Computed values

Formula	Space group	Theory	Result
body-centered cubic elemental sodium	-	HSE06	unit cell volume 75.34 Å³; number of atoms in the cell 2
BaCa3Pd	I4mm	r²SCAN	unit cell volume 399.1 Å³; number of atoms in the cell 10; volume per atom 39.91 Å³
triclinic Si20H46N2O2Zn2	P-1	HSE06+D3	unit cell volume (72 atoms) 1019 Å³; volume per atom 14.16 Å³
tetragonal TaIrPtNi	I-4m2	optB86b-vdW	unit cell volume 115.4 Å³; number of atoms in the cell 8